Task: estimate the r2SCAN with HSE06's shift result for amorphous Sb47Si11Ge6Te36 (remark: a learned potential made the glass; this method failed a lab check: Tauc gap, between like materials).
Answer: computed Tauc gap 0.503 eV

Q: What does r2SCAN meta-GGA give for the (110) face of Sc₃ZnO (Pm3̄m) (top layer ScZnO, then 2 Sc)?
A: The work function Φ is 2.87 eV.

Task: estimate the HSE06 hybrid DFT result for Co₂V₂O₇ (P2₁/c).
Answer: computed direct band gap 3.26 eV

Q: What does r2SCAN with HSE06 band edges give for the point defect S_F in Hg₂(AsO₄)F (C2/c) (remark: further charges may be stable)?
A: The (+/2+) thermodynamic transition level above the valence band edge is 0.51 eV, the (+/2+) thermodynamic transition level below the conduction band edge is 1.70 eV, the (-/+) thermodynamic transition level above the valence band edge is 1.20 eV and the (-/+) thermodynamic transition level below the conduction band edge is 1.00 eV.

Q: What does r2SCAN+rVV10 with HSE06 band edges give for the point defect Biᵢ in Bi₆TeO₁₂ (R3̄) (in the growth that favours it most) (remark: further charges may be stable)?
A: The E_form at the VBM (q = +1) is 2.48 eV.

Task: estimate the r2SCAN meta-GGA result for Ca₃Cu₃(AsO₄)₄ (P2₁/c).
Answer: magnetization 0.034 T

Task: estimate the HSE06 + spin-orbit coupling result for the junction between Ge₀.₉₆₈₇₅Si₀.₀₃₁₂₅ and Sn₀.₁₂₅Si₀.₈₇₅ grown on Si(001).
Answer: conduction band offset ΔEc (positive if lower in the first layer) -0.404 eV, valence band offset ΔEv (positive if lower in the second layer) 0.521 eV, computed band gap Eg of the first layer 0.483 eV and computed band gap Eg of the second layer 0.600 eV

Task: estimate the HSE06 hybrid DFT result for ordered AlAs₀.₅P₀.₅ (P4̄m2).
Answer: computed direct band gap 2.12 eV and computed electronic band gap Eg with SOC included 1.84 eV

Q: What does r2SCAN meta-GGA give for MgTiIr₂ (P4/mmm)?
A: The R at λ = 450 nm is 51 %, the R at λ = 550 nm is 55 %, the R at λ = 633 nm is 57 % and the R at λ = 650 nm is 56 %.

Q: What does r2SCAN meta-GGA give for TlAuSe (Pmma)?
A: The computed direct band gap is 0.73 eV.

Q: What does r2SCAN+rVV10 give for PdPt₃In₂Te₆ (P3̄m1) (remark: metallic, and in good metals electrons carry most of the heat)?
A: The B/G is 2.16, the longitudinal wave velocity is 3.21 km/s, the transverse elastic wave velocity vt is 1.72 km/s, the vm is 1.92 km/s, the Debye characteristic temperature is 196 K and the minimum lattice contribution to the thermal conductivity is 0.44 W m-1 K-1.

Task: estimate the r2SCAN+SOC result for Ti4AgSiN2 (P-6m2).
Answer: E_f -1.17 eV per atom

Q: What does HSE06 hybrid DFT give for TlNiO₃ (P2₁/c)?
A: The magnitude of the largest Ni magnetic moment within atomic spheres is 1.61 Bohr magnetons.

Q: What does r2SCAN meta-GGA give for SrSiF₆ (R3̄) (on the lattice of CaSiF6)?
A: The static dielectric constant ε0 is 5.4.

Task: estimate the r2SCAN meta-GGA result for CaZr2Rh3 (P4/mmm).
Answer: average partial charge on calcium by Bader partitioning 1.30 e, average partial charge on zirconium by Bader partitioning 1.65 e and average partial charge on rhodium by Bader partitioning -1.53 e

Q: What does HSE06 + spin-orbit coupling give for p-type carriers in Bi₂GeTe₄ (R3̄m)?
A: The thermoelectric power at 900 K and a carrier density of 1e+18 cm⁻³ is 64 uV/K, the thermoelectric power at 900 K and a carrier density of 1e+19 cm⁻³ is 112 uV/K, the thermoelectric power at 900 K and a carrier density of 1e+20 cm⁻³ is 229 uV/K and the thermoelectric power at 900 K and a carrier density of 1e+21 cm⁻³ is 113 uV/K.